Simulation summary

Q: What does MACE-MPA-0 (machine-learned potential) give for Hf₂NiP (P2₁/m, No. 11)?
A: The volume of the unit cell (8 atoms) is 129.1 Å³ and the volume per atom is 16.14 Å³.

Task: estimate the r2SCAN+rVV10 result for Li3TlCl6 (C2/m).
Answer: unit cell volume 424.0 Å³ and number of atoms in the cell 20

Q: What does PET-OMat-S (machine-learned potential) give for LiFeAsO₄ (I-4, No. 82)?
A: The cell volume (Z = 2) is 194.1 Å³.

Task: estimate the r²SCAN result for MgNiAs (R-3m, No. 166).
Answer: conventional cell volume (hexagonal axes) 279.4 Å³ and number of formula units Z 6

Task: estimate the SevenNet-0+D3(BJ) (machine-learned potential) result for C₆H₆N₄O₂ (P-1, No. 2).
Answer: volume of the unit cell (Z = 2) 335.6 Å³

Q: What does r²SCAN give for BaTcH₉ (P6₃/mmc, No. 194)?
A: The unit cell volume (Z = 2) is 226.6 Å³.

Task: estimate the r²SCAN result for Zr₅Al₃N (P6₃/mcm, No. 193).
Answer: cell volume V 331.0 Å³ and number of atoms in the cell 18

Task: estimate the SevenNet-l3i5 (machine-learned potential) result for Ba₃Zr₂SnO₉ (Cmmm, No. 65).
Answer: cell volume 454.5 Å³, number of formula units Z 2 and volume per atom 15.15 Å³